First-principles data

Compound & Symmetry & Case & Functional & Remark & Result \\
\hline
Mn7RuO16 & Cmmm, #65 & - & r2SCAN+U & - & bulk elastic modulus 244 GPa \\
Mg4Pd3In & P4/mmm, #123 & - & r2SCAN & metallic, and in good metals electrons carry most of the heat & ratio of bulk to shear moduli (K/G) 2.75; longitudinal acoustic velocity 4.42 km s⁻¹; shear-wave speed cs 2.19 km s⁻¹; average speed of sound 2.46 km s⁻¹; characteristic Debye temperature Θ 284 K; theoretical minimum κL 0.74 W m-1 K-1 \\
Sc3SnN & Pm-3m, #221 & spin-orbit: if heavy & the bands' velocities (r2SCAN, with PBEsol's spin-orbit correction) & - & Drude plasma frequency calculated with r2SCAN 3.74 eV \\
MgTiCdGa & Pmmm, #47 & - & PET-OMat-S (machine-learned potential) & - & VRH shear modulus G 47.96 GPa; VRH Young's modulus 119.2 GPa; Poisson's ratio (Hill) 0.242; longitudinal acoustic velocity (polycrystalline average) 4.923 km s⁻¹; aggregate shear-wave velocity VS 2.872 km s⁻¹; Debye temperature from elastic wave velocities 360.8 K \\